Computed values

* Sc5Pt9Si7 in P-6: DFT (r2SCAN) small-sphere absorption in water over the 400–700 nm range 11 μm²/μm³, small-sphere absorption in water over the 700–1350 nm range 3.1 μm²/μm³
* trigonal FeO₆SbY in P312: r2SCAN+SOC spin magnetization 0.42 T
* Ba2BiSbO6 in C2/m, +1% uniaxial strain along [100]: DFT (r2SCAN) unit cell dimension a 10.57 Å, lattice constant b 6.029 Å, unit-cell parameter c 6.107 Å, ρ 7.378 g cm⁻³, mean nearest-neighbour (NN) spacing 2.180 Å, distance from oxygen to the closest atom in its first coordination shell 2.001 Å
* tetragonal FePtSc₂ in P4/mmm: DFT (r2SCAN) asymmetry parameter η of the Sc EFG tensor 0.00, asymmetry parameter η of the Fe EFG tensor 0.00